DFT results

compound	symmetry	method	formation energy relative to the convex hull [meV/atom]	cohesive energy [eV atom⁻¹]	density of states at the Fermi level [per eV per atom]	band value of the electronic specific heat coefficient [mJ/(mol K²)]	D_calc [g/cm3]	formation enthalpy with spin-orbit coupling [eV atom⁻¹]
PtAsS	Pca21	r²SCAN	79	4.28	0.44	3.12	9.31	-0.426
Cu₂EuBaSb₂	No. 164	r²SCAN+rVV10	0.0	3.92	0.18	2.52	6.94	-0.841